With HSE, we obtain for InGaO3 II a calculated minimum direct band gap of 3.51 eV. In the lab, InGaO3 (β-Ga2O3 type, C2/m) shows a band gap of 3.3 eV (approximate).
With r2SCAN+rVV10, we obtain for Sn3S2Br2 [C2/m, No. 12] a static dielectric constant ε0 of 38.8.
Calculations on Ta3VC2 [P3m1, No. 156] with GGA-PBEsol (remark: without LO-TO splitting) yield a highest-frequency Γ mode without LO–TO splitting of 679 cm⁻¹.
With r²SCAN, we obtain for LiZn3BO5 [C222_1, No. 20] a density of 4.92 g cm⁻³ and an atomisation energy per atom of 4.60 eV/atom.